Calculated properties

Q: What does GGA-PBEsol give for antiperovskite Sc₃InC in Pm-3m?
A: The cell volume is 91.88 Å³ and the number of formula units Z is 1.